Simulation summary

Task: estimate the HSE06 with r2SCAN's spin-orbit shift result for GaGeTe on SbI3.
Answer: computed band gap E$_g$ of SbI$_3$ 2.42 eV and computed band gap E$_g$ of GaGeTe 1.58 eV

Task: estimate the HSE06 with r2SCAN's spin-orbit shift result for a PtTeSe/PtSeTe heterobilayer.
Answer: computed band gap E$_g$ of PtSeTe 1.13 eV and computed band gap E$_g$ of PtTeSe 1.13 eV

Q: What does HSE06 with r2SCAN's spin-orbit shift give for a CdI$_2$/GaS heterobilayer?
A: The computed band gap E$_g$ of GaS is 3.297 eV and the computed band gap E$_g$ of CdI$_2$ is 3.116 eV.

Task: estimate the HSE06 with r2SCAN's spin-orbit shift result for a PdSe$_2$/SnS heterobilayer.
Answer: computed band gap E$_g$ of SnS 2.13 eV and computed band gap E$_g$ of PdSe$_2$ 2.25 eV

Task: estimate the HSE06 with r2SCAN's spin-orbit shift result for a GaSe/GeI$_2$ heterobilayer.
Answer: computed band gap E$_g$ of GeI$_2$ 2.665 eV and computed band gap E$_g$ of GaSe 2.983 eV

Task: estimate the HSE06 with r2SCAN's spin-orbit shift result for SnS2 on GeSe (remark: unreliable, as it has next to no gap).
Answer: computed band gap E$_g$ of GeSe 1.82 eV and computed band gap E$_g$ of SnS$_2$ 2.46 eV

Task: estimate the HSE06 with r2SCAN's spin-orbit shift result for a MoSeTe/GaS heterobilayer.
Answer: computed band gap E$_g$ of GaS 3.297 eV and computed band gap E$_g$ of MoSeTe 1.592 eV

Task: estimate the HSE06 with r2SCAN's spin-orbit shift result for a BiClTe/PtSe$_2$ heterobilayer.
Answer: computed band gap E$_g$ of PtSe$_2$ 1.74 eV and computed band gap E$_g$ of BiClTe 1.54 eV